Calculations on KAlICl3 [P2_1/c] with r²SCAN yield a net magnetic moment of 0.00 μB/formula unit. With r²SCAN, we obtain for Li4Al3H12(BH4) [I-4] a net magnetic moment of 0.00 μB/formula unit. With r2SCAN+rVV10, we obtain for EuZn5 [P6/mmm] a net magnetic moment of 0.00 μB/formula unit. With r2SCAN+rVV10, we obtain for Bi6IO12 [R-3] (remark: the magnetic order is undecided) a net magnetic moment of 1.00 μB/formula unit.